Simulation summary

With HSE06+D3, we obtain for C4H6N4O3S2 (P-1) (at 3 GPa) a longest H bond length in the first coordination shell of 1.091 Å and a volumetric strain of -12.71 %.